HSE06 gives the La_Al defect in amorphous Al2O3 (averaged over sites) (remark: this method failed its lab check; a learned potential made the glass; the carrier often lies away from the defect) a transition level above valence band (+1/0) of 0.55 eV and a transition level below conduction band (+1/0) of 4.91 eV. r2SCAN+rVV10 gives Cs3K2AgSb2 (R-3m) a formation energy of -0.6 eV per atom.